Computed values

We ran MACE-MPA-0 (machine-learned potential) on NiPdZn10 (space group #44) and found that its volume of the unit cell is 336.2 Å³ and its number of formula units Z is 2.
We ran r2SCAN on Ti9Os3Rh4 (space group #221) and found that its volume of the unit cell (Z = 1) is 237.0 Å³.
When Sr2Pb2DyCu3O8 (space group P4/mmm) is calculated with r2SCAN+U, the volume of the unit cell is 229.0 Å³ and the number of formula units Z is 1.
We ran r2SCAN on Pb2Zn2S3Se (space group #156) and found that its volume of the unit cell is 216.0 Å³ and its number of formula units Z is 1.